First-principles data

Task: estimate the DFT-r2SCAN result for In$_6$BaGe$_2$ in P4/mmm, tetragonal.
Answer: E$_f$ -0.2 eV atom⁻¹

Task: estimate the DD-RSH-CAM result for Sr$_2$KO$_6$I in R$\bar{3}$, rhombohedral (+0.75% equibiaxial strain in (11$\bar{2}$0)).
Answer: theoretical band gap 7.0 eV